Task: estimate the DFT-r2SCAN result for Mg5InSn3 (P63/mcm, hexagonal).
Answer: density of electronic states at ε_F 0.36 per eV per atom

Q: What does DFT-r2SCAN give for CoRhIr2 (I-4m2, tetragonal)?
A: The density of electronic states at ε_F is 0.93 per eV per atom.

Task: estimate the DFT-r2SCAN result for NbAuZn (I4mm, tetragonal).
Answer: density of electronic states at ε_F 0.32 per eV per atom

Q: What does DFT-r2SCAN give for PrNiP (P63/mmc, hexagonal)?
A: The density of electronic states at ε_F is 0.64 per eV per atom.

Q: What does DFT-r2SCAN give for Sr2Zn4InGe3 (P-4m2)?
A: The density of electronic states at ε_F is 0.21 per eV per atom.

Q: What does DFT-r2SCAN give for Y3Au7Ge4 (C2/m, monoclinic)?
A: The density of electronic states at ε_F is 0.25 per eV per atom.

Task: estimate the DFT-r2SCAN result for YNiGa4 (Cmcm).
Answer: density of electronic states at ε_F 0.30 per eV per atom

Q: What does DFT-r2SCAN give for Ce2WC2 (P42/mnm, tetragonal)?
A: The density of electronic states at ε_F is 1.00 per eV per atom.